Calculated properties

Formula & Space group & Functional & Result \\
\hline
ZrW2MoC4 & C2/m & vdW-DF2 & cell volume V 189.0 Å³; number of atoms in the cell 16 \\
hexagonal BaLaCu$_4$ intermetallic & P6/mmm & DFT (r2SCAN) & cell volume V 135.5 Å³; number of atoms in the cell 6 \\
orthorhombic PbTiSiO$_5$ & Fmmm & DFT (r2SCAN) & cell volume V (Z = 8) 920.3 Å³ \\
monoclinic hafnium zirconium titanium nitride (HfZrTiN$_2$) & Cm & MACE-MPA-0 (machine-learned potential) & cell volume V 268.3 Å³; number of atoms in the cell 20; volume per atom 13.41 Å³ \\